Q: What does DFT (r2SCAN) give for Sr₂Ag₃Zn₅ (space group Ibam)?
A: The Im ε_inter at ħω = 0.5 eV is 113, the Im ε_inter at ħω = 0.75 eV is 63, the Im ε_inter at ħω = 1 eV is 42, the Im ε_inter at ħω = 1.25 eV is 31, the Im ε_inter at ħω = 1.5 eV is 22 and the Im ε_inter at ħω = 2 eV is 11.

Task: estimate the r2SCAN+rVV10 result for amorphous (TiO₂)₀.₉₅₈(Nb₂O₅)₀.₀₄₂ (remark: a learned potential made the glass).
Answer: density ρ 4.037 g/cm³, modulus of elasticity in tension 112.448 GPa, cation coordination number (mean) 5.641, bond length averaged over all bonds 1.941 Å and formation energy per atom -3.245 eV per atom

Task: estimate the DFT (r2SCAN) result for Ti₅S₈ (space group C2/m).
Answer: modulus of rigidity (G) 52.5 GPa, modulus of elasticity in tension 127 GPa, Poisson's ratio ν 0.21, density ρ 3.49 g/cm³, bulk modulus under hydrostatic loading 73.2 GPa and universal anisotropy factor A_U 0.14

Q: What does DFT (r2SCAN) give for TiRe₅O₁₈ (space group P3̄m1)?
A: The minimum ħω_p over polarizations is 3.39 eV, the ratio of the two largest principal plasma energies (smaller/larger) is 1, the total solar absorptance of a smooth, flat surface is 50 %, the light transmittance τ_v of a layer of thickness 10 nm under daylight illumination is 92 %, the negative of the ratio of the real to the imaginary part of the permittivity at 633 nm is 0.00 and the reflectivity at 633 nm is 3 %.

Task: estimate the r2SCAN+U result for Mn₂Zr₃O₈ (space group P4₃32).
Answer: density ρ 4.81 g/cm³ and energy above the convex hull of competing phases 61 meV per atom

Q: What does hybrid DFT (HSE06) give for Sr₂Mn₃(HPO₄)₂(PO₄)₂ (space group P2₁/c)?
A: The magnitude of the largest Mn magnetic moment within atomic spheres is 4.30 μB.

Task: estimate the DFT (r2SCAN) result for ScMnGe₂ (space group Immm).
Answer: formation energy per atom -0.55 eV per atom

Q: What does DFT (r2SCAN) give for Y₂AgGa₂ (space group P4/mbm)?
A: The size of the Ga NMR quadrupolar coupling C_Q is 35.9 MHz and the frequency of the uppermost Ga NQR line is 18.3 MHz.

Task: estimate the r2SCAN with HSE06 band edges result for substitutional Cl on the O site in ordered Mg₀.₅Cd₀.₅O (space group R3m) (position 3a, x/a = 0, y/b = 0, z/c = 0.37) (remark: further charges may be stable).
Answer: (+/0) donor level above the valence band 2.12 eV and (+/0) donor level below the conduction band 0.06 eV

Task: estimate the DFT (r2SCAN) result for LaCo₂PN (space group Cmcm).
Answer: calculated E_gap 0.00 eV

Q: What does r2SCAN+U give for La4Ti5Si4O22 (space group C2/m) (remark: has imaginary modes)?
A: The most imaginary phonon frequency is -38 1/cm, the highest phonon frequency ω_max is 1181 1/cm and the frequency of the uppermost LO branch as q → 0 is 1181 1/cm.

Q: What does DFT (r2SCAN) give for Sr3Au8Ga3 (space group C2/m)?
A: The formation energy per atom is -0.62 eV per atom.

Q: What does DFT (r2SCAN) give for MnAl5 (space group P6322)?
A: The formation energy per atom is -0.11 eV per atom.

Task: estimate the r2SCAN + spin-orbit coupling result for silver nitrate (AgNO₃) (space group P2₁2₁2).
Answer: r2SCAN+SOC band gap 2.48 eV

Q: What does DFT (PBEsol) give for La₃NPBi (space group P2₁/m)?
A: The formation energy per atom is -1.29 eV per atom.

Q: What does hybrid DFT (HSE06) give for a pair made of a substitutional Al dopant and an O interstitial defect in silicon (Si)?
A: The metastable (+/0) donor level above the valence band is 0.31 eV, the metastable (+/0) donor level below the conduction band is 0.84 eV, the metastable (0/-) acceptor level above the valence band is 0.19 eV and the metastable (0/-) acceptor level below the conduction band is 0.95 eV.